Calculated properties

## pyrochlore Hg<sub>2</sub>Ni<sub>2</sub>OF<sub>6</sub>
r2SCAN+U results
shear modulus of elasticity: 33.7 GPa
tensile modulus: 92.3 GPa
lateral contraction ratio ν: 0.37
calculated density: 7.74 g/cc
bulk modulus B: 118 GPa
universal anisotropy: 0.01

## Tl<sub>2</sub>LaAcS<sub>4</sub> in P2/m
r2SCAN+rVV10 results
hole effective mass perpendicular to the ab plane: 0.30 m0
m<sub>h</sub>* along b: 0.58 m0
effective mass of holes in the a direction: 0.59 m0

## gallium antimonate in Cmmm, at 300 K
r²SCAN results
median phonon MFP for thermal transport: 62 nm
median heat-carrier speed: 4.1 km/s
median τ<sub>ph</sub> (heat carriers): 14 ps

## BaAg<sub>2</sub>Se<sub>2</sub> in P-3m1
r2SCAN+rVV10 results
hole eff. mass (ab plane): 0.53 m0
c-axis hole effective mass: 1.0 m0

## CsHgAlF<sub>6</sub> in Imma
r²SCAN results
m<sub>e</sub>* along a: 0.61 m0
electron m* (∥ c): 0.93 m0
effective mass of electrons along the crystallographic b axis: 0.98 m0

## NiGa<sub>2</sub>CrO<sub>6</sub> in C2/c, at 300 K
r2SCAN+U results
a-axis phonon thermal conductivity κ<sub>ph</sub>: 16 W/mK
b-axis lattice thermal conductivity: 16 W/mK
LTC along the c-axis: 24 W/mK

## CdTe in F-43m, P migration by the interstitial mechanism, zinc-blende, charge +1
r²SCAN results
remark: At the highest saddle the closed shell isn't the lowest electronic state
three-dimensional migration energy: 0.65 eV

## V<sub>2</sub>CrIrN in P4/mmm
r²SCAN results
avg. Bader vol. (V): 9.0 Å3
avg. Bader vol. (Cr): 9.6 Å3
avg. Bader vol. (Ir): 22.3 Å3
avg. Bader vol. (N): 8.8 Å3

## Ta2Mn3Ru in P63/mmc, double counting: fixed, bands: pbesol, kelvin: 300
PBEsol+DMFT at 300 K with a fixed double counting, paramagnetic results
DMFT-calculated electronic gap of the paramagnet: 0.0 eV
mass renormalisation factor within DMFT: 1.80
Sommerfeld parameter γ per f.u. in dynamical mean-field theory (DMFT): 45.3 mJ/(mol K²)
largest dynamically screened local magnetic moment along a single axis in the paramagnetic phase (DMFT): 0.60 μ_B
largest instantaneous local magnetic moment along one axis from DMFT: 2.23 μ_B

## Rb2PrCl5 in Pnma
r2SCAN+rVV10 results
formation enthalpy: -2.58 eV atom⁻¹

## Sr<sub>3</sub>Al<sub>2</sub>N<sub>4</sub> in C2/c
r²SCAN results
volume: 15.2 Å^3/atom

## film of TiO<sub>2</sub>(110) [P4<sub>2</sub>/mnm] on GaSb(110)
r2SCAN+rVV10 with HSE06 band edges results
VBO (TiO<sub>2</sub> − GaSb): -2.41 eV
CBO (TiO<sub>2</sub> − GaSb): 0.35 eV

## RbCu<sub>2</sub>VS<sub>4</sub> in Ama2, Rb on the Cu site, site 4a at 0 0 0.26, in the growth that favours it most
r2SCAN with HSE06 band edges results
formation energy in the 0 charge state with the Fermi level at the valence band maximum: 1.43 eV

## ScAgIn in P-62m
r²SCAN results
Sc-site V<sub>zz</sub>: 0.73 ×10²¹ V/m²
(V<sub>xx</sub> − V<sub>yy</sub>)/V<sub>zz</sub> at the Sc site: 0.11
magnitude of e²qQ/h at the Sc site: 3.86 MHz
highest ν<sub>NQR</sub>(Sc): 0.826 MHz
In-site V<sub>zz</sub>: 7.65 ×10²¹ V/m²
(V<sub>xx</sub> − V<sub>yy</sub>)/V<sub>zz</sub> at the In site: 0.97

## PuGa<sub>2</sub> in P6/mmm
r²SCAN results
imaginary part of the interband dielectric function at 3 eV: 15
imaginary part of the interband dielectric function at 5 eV: 11

## B20 RuGe
r²SCAN results
Ru-projected ⟨ω<sub>ph</sub>⟩: 189 1/cm
Ge-projected ⟨ω<sub>ph</sub>⟩: 197 1/cm

## Co<sub>3</sub>Ga<sub>5</sub> in P-4n2
r²SCAN results
net magnetization: 0.00 Bohr magnetons per atom

## Tb<sub>4</sub>PtGa<sub>12</sub> in Im-3m
r²SCAN results
Ga 4p electron count per atom (filled states): 2.0
Ga 4p-band center vs. E<sub>F</sub> (occupied states): -3.52 eV

## Pd4InSn in Pmc21
r²SCAN results
compression modulus: 145 GPa

## Nb<sub>3</sub>Cr<sub>8</sub>Al in R3m
r²SCAN results
imaginary part of the interband dielectric function at 3 eV: 24
imaginary part of the interband dielectric function at 5 eV: 12

## Ca<sub>2</sub>NiIrO<sub>6</sub> in P2<sub>1</sub>/c
r2SCAN+U and HSE06 results
high-frequency relative permittivity: 6.30
ionic dielectric constant: 10.8
optical refractive index: 2.51
birefringence magnitude: 0.068
electronic zero-frequency reflectivity R(0): 0.185
α<sub>el</sub>: 17.3 Å³ per formula unit

## CuFe<sub>2</sub>H<sub>2</sub>As<sub>2</sub>O<sub>10</sub> in P-1
r2SCAN+U results
Cu-site V<sub>zz</sub>: -14.5 ×10²¹ V/m²
(V<sub>xx</sub> − V<sub>yy</sub>)/V<sub>zz</sub> at the Cu site: 0.47
magnitude of e²qQ/h at the Cu site: 77.1 MHz
highest ν<sub>NQR</sub>(Cu): 39.9 MHz
Fe-site V<sub>zz</sub>: 5.65 ×10²¹ V/m²
(V<sub>xx</sub> − V<sub>yy</sub>)/V<sub>zz</sub> at the Fe site: 0.92

## CaYSi2 in Amm2
r²SCAN results
formation enthalpy: -0.71 eV atom⁻¹

## Rb<sub>2</sub>K<sub>4</sub>AuO in P1
r²SCAN results
shortest K–O bond length: 2.59 Å
shortest Rb–O bond length: 2.75 Å
shortest K–Au bond length: 3.34 Å

## CaLa<sub>2</sub>YSb<sub>4</sub> in P2/m
r2SCAN+rVV10 results
imaginary part of the interband dielectric function at 3 eV: 9.1
imaginary part of the interband dielectric function at 5 eV: 8.5

## TaCrMn in Imma
r²SCAN results
5d-projected local density of states at the Fermi level per eV per tantalum atom: 0.75
3d-projected local density of states at the Fermi level per eV per chromium atom: 1.17
3d-projected local density of states at the Fermi level per eV per manganese atom: 0.83

## SnSi<sub>2</sub> in Imma, -2.25% biaxial strain in the (001) plane
r²SCAN results
volume: 23.7 Å^3/atom

## Sc<sub>2</sub>Mg<sub>2</sub>Ir<sub>4</sub>B in I4/mmm
r²SCAN results
imaginary part of the interband dielectric function at 0.5 eV: 18
imaginary part of the interband dielectric function at 0.75 eV: 19
imaginary part of the interband dielectric function at 1 eV: 32
imaginary part of the interband dielectric function at 1.25 eV: 39
imaginary part of the interband dielectric function at 1.5 eV: 28
imaginary part of the interband dielectric function at 2 eV: 21

## KTl<sub>2</sub>TaSe<sub>4</sub> in I-42m
r2SCAN+rVV10 results
K-site V<sub>zz</sub>: -2.14 ×10²¹ V/m²
(V<sub>xx</sub> − V<sub>yy</sub>)/V<sub>zz</sub> at the K site: 0.00
magnitude of e²qQ/h at the K site: 3.11 MHz
highest ν<sub>NQR</sub>(K): 1.56 MHz
Tl-site V<sub>zz</sub>: -13.1 ×10²¹ V/m²
(V<sub>xx</sub> − V<sub>yy</sub>)/V<sub>zz</sub> at the Tl site: 0.14

## K<sub>2</sub>TlBiI<sub>6</sub> in R3
r2SCAN+rVV10 results
centre of gravity of the occupied Bi 6s states with respect to the top of the valence band: -10.57 eV
Bi 6p electron count per atom (filled states): 2.3
I 5p electron count per atom (filled states): 5.4
centre of gravity of the occupied I 5p states with respect to the top of the valence band: -1.61 eV

## Te<sub>33.33</sub>O<sub>66.67</sub> glass (at.%), interstitial Ag atom, mean over sites
r²SCAN results
remark: the same calculation in HSE06 failed its lab check; a learned potential made the glass
E(2+/3+) - E<sub>VBM</sub>: 1.03 eV
E(+/2+) - E<sub>VBM</sub>: 0.15 eV
E(0/+) - E<sub>VBM</sub>: 2.42 eV
E(-/0) - E<sub>VBM</sub>: 1.40 eV
E(+/3+) - E<sub>VBM</sub>: 0.59 eV
E(-/+) - E<sub>VBM</sub>: 1.91 eV

## Hf4CoPdP2 in Pm
r²SCAN results
volume: 16.9 Å^3/atom